DFT results

compound, symmetry, method, result
Li2CdSiSe3Te, "Cm, monoclinic", PET-OMat-S (machine-learned potential), volume of the conventional unit cell 416.6 Å³; number of formula units Z 2
Mn6BP, C2, PBE, conventional cell volume 331.2 Å³; number of atoms in the cell 32
CeMgCu4, "F-43m, cubic", r²SCAN, conventional cell volume 379.2 Å³; number of atoms in the cell 24; volume per atom 15.80 Å³
Sr2RhAgN, "P4/mmm, tetragonal", PBEsol, unit cell volume (Z = 1) 107.6 Å³
V2InO6, C2/m, PBEsol, unit cell volume 204.0 Å³; number of formula units Z 2; volume per atom 11.33 Å³
Sc2Hf3N4, "P-3m1, trigonal", r²SCAN, unit cell volume (9 atoms) 114.8 Å³
Ni2Sn3, "P-3m1, trigonal", PBEsol, unit-cell volume 92.69 Å³; number of atoms in the cell 5
Li7Cu, "Fmmm, orthorhombic", HSE12, volume of the conventional unit cell 575.1 Å³; number of formula units Z 4; volume per atom 17.97 Å³